Simulation summary

| crystal | symmetry | theory | result |
|---|---|---|---|
| CaMnF5 | P21/c | r2SCAN+U | unit cell volume (28 atoms) 398.7 Å³ |
| RbNa₂NiF₅ (rubidium sodium nickel fluoride) | P4/mbm, no. 127 | PBE+U | unit cell volume (Z = 2) 271.6 Å³ |
| Sn (tin) | I4₁/amd, no. 141 | r²SCAN | unit cell volume (8 atoms) 226.9 Å³ |
| NaScSe₂ (sodium scandium selenide) | P3m1, no. 156 | r²SCAN | unit cell volume 102.0 Å³; number of atoms in the cell 4 |
| cubic Laves phase HfCo₂ | - | vdW-DF-cx | unit cell volume 311.3 Å³; number of atoms in the cell 24 |
| rock-salt GeS | Fm-3m | PET-OMat-S (machine-learned potential) | unit cell volume 160.7 Å³; number of atoms in the cell 8 |
| Al₂SbAs | P4̄m2, no. 115 | LDA | unit cell volume 101.1 Å³; number of formula units Z 1; volume per atom 25.28 Å³ |
| CuIrO₃ (copper iridium oxide) | P2/m, no. 10 | r²SCAN | unit cell volume 865.6 Å³; number of atoms in the cell 80 |